According to r2SCAN+rVV10, 121Sb Mössbauer spectroscopy of Ag4Sb3Te8 (C2/m) has a mean isomer shift against InSb of -4.60 mm/s.
At the DFT-PBEsol level, VPt3 (Pm-3m) (+2% uniaxial strain along [111]) shows a lowest optical phonon at the zone centre (negative if imaginary) of 105.7 cm⁻¹.
At the r2SCAN+rVV10 level, BaRhBiAs (P4/nmm) shows a states at the Fermi level per eV per atom of its element (Ba 5d) of 0.60, a states at the Fermi level per eV per atom of its element (Rh 4d) of 0.84, a states at the Fermi level per eV per atom of its element (Bi 6s) of 0.018, a states at the Fermi level per eV per atom of its element (Bi 6p) of 0.41, a states at the Fermi level per eV per atom of its element (As 4s) of 0.010 and a states at the Fermi level per eV per atom of its element (As 4p) of 0.48.
According to r2SCAN+U, Mo2Si4O7(PO4)4 (P-1) has a distance to the next valence band of its spin of 0.00 eV.
At the r2SCAN+rVV10 level, tetragonal Sr4P2O(001)/tetragonal CdZnTe2(100) [zincblende (110)] shows a work of separation of 0.714 J/m², a shortest distance across of 2.40 Å and an interface dipole of -1.31 eV.
According to r2SCAN+U, MnPtAsO6 (C2/c) has a magnetic moment of 0.44 μB per atom.
According to DFT-r2SCAN, LaSc3Al8 (R3m) has a unscreened plasma energy of free electrons of 3.18 eV, a least unscreened plasma energy over polarisations of 2.85 eV, a lowest plasmon of 14.35 eV, a plasmonic quality −ε1/ε2 at 633 nm of 0.11, a sunlight absorbed by an opaque piece of 39 % and a daylight through a 10 nm film of 17 %.
According to DFT-PBEsol, ScTe (P63/mmc) (at 4.5 GPa) has a lowest optical phonon at the zone centre (negative if imaginary) of 84.54 cm⁻¹.
At the DFT-r2SCAN level, Rh2Zn5 (R-3m) shows a resistivity times mean free path along worst axis of 19.9 ×10⁻¹⁶ Ω m².
According to DFT-HSE06, KFe2Mo2O10H3 (C2/m) has a theoretical least direct gap of 2.72 eV.
According to r2SCAN shifted to the HSE06 gap, Sr3DyRhO6 (R-3c) has a refractive index at 589 nm (across c) of 2.04 and a refractive index at 589 nm (along c) of 2.17.
At the r2SCAN+D3(BJ) level, Mg5C (R-3m) (remark: without LO-TO splitting) shows a highest zone-center phonon of 555 cm⁻¹.
According to HSE06 with spin–orbit coupling, AgIn3P2Se2 (P-4m2) has a undoped conductivity over relaxation time (600 K) of 0.00053 ×10¹⁸ per Ω m s and a undoped conductivity over relaxation time (900 K) of 0.021 ×10¹⁸ per Ω m s.
According to r2SCAN+rVV10, C8H8Br2N4O2Re (C2/c) has an electron density of states mass of 6.3 m_e, an effective density of conduction states at 300 K of 4e+20 per cm³, a distance to the next conduction band of its spin of 0.00 eV, a distance to the conduction bottom of the other spin of 2.86 eV, a hole mass of 3.2 m_e and a hole density of states mass of 3.2 m_e.
At the r2SCAN+rVV10 level, amorphous Al0.69La0.31O1.5 (remark: a learned potential made the glass; this method failed its lab check; its conductivities tend to be low) shows a Allen-Feldman thermal conductivity (100 K) of 0.410 W/(m K), a Allen-Feldman thermal conductivity (150 K) of 0.595 W/(m K), a Allen-Feldman thermal conductivity (200 K) of 0.732 W/(m K), a Allen-Feldman thermal conductivity (250 K) of 0.832 W/(m K), a Allen-Feldman thermal conductivity (400 K) of 0.997 W/(m K) and a Allen-Feldman thermal conductivity (500 K) of 1.05 W/(m K).
According to r2SCAN+SOC, CrMn2Ga (Fm-3m) (ε_biax = -1.2% in the (001) plane) (remark: doubtful: the run may have ended in a false, metastable or unconverged electronic or spin state) has a density of states within about 0.2 eV of the Fermi level of 0.818 states/eV per atom, a largest spin moment on one atom of 3.827 μB and a largest orbital moment on one atom, in size of 0.020 μB.